Within PBE, As2RbRh5Zr (P4/mmm) is found to have a cell volume V of 177.4 Å³, a number of atoms in the cell of 9 and a volume per atom of 19.71 Å³.
CoO2Pt (R-3m) was studied in PET-OMat-S (machine-learned potential), where its unit cell volume (hexagonal axes) equals 126.0 Å³ and its number of atoms in the cell equals 12.
ReB2-type ruthenium diboride was studied in PET-OMAD-S (machine-learned potential), where its conventional cell volume (Z = 2) equals 52.61 Å³.
Within SOGGA, CuMg3Zn2 (Amm2) is found to have a unit cell volume (Z = 2) of 206.3 Å³ and a volume per atom of 17.19 Å³.
Ga2Sb2SeTe5 (Cm) was studied in PET-OMat-S+D3(BJ) (machine-learned potential), where its unit cell volume equals 632.3 Å³ and its number of formula units Z equals 2.
Within r²SCAN, FeGdSi (P4/nmm) is found to have a cell volume (Z = 2) of 107.6 Å³.
Ti47CoGe48 (Pm) was studied in r²SCAN, where its cell volume equals 1528 Å³, its number of atoms in the cell equals 96 and its volume per atom equals 15.92 Å³.
Within MEAM (force field), B2 NiMn (Pm-3m) is found to have a volume of the unit cell of 23.36 Å³ and a number of formula units Z of 1.
AgCu3Al6 (P3m1) was studied in HSEsol, where its cell volume V equals 151.7 Å³ and its number of formula units Z equals 1.
Fe2O6RuSc (R3) was studied in PET-OMat-S (machine-learned potential), where its unit cell volume (hexagonal axes) equals 330.6 Å³ and its number of atoms in the cell equals 30.
Within PET-OMat-S (machine-learned potential), In2LaNi4Sc (P-6m2) is found to have a volume of the conventional unit cell (Z = 1) of 143.2 Å³.
Within GFN1-xTB (tight binding), B5GaN4P2 (Amm2) (remark: doubtful: it relaxed to a cell whose proportions differ from the given one's by over 8%) is found to have a cell volume (24 atoms) of 289.0 Å³.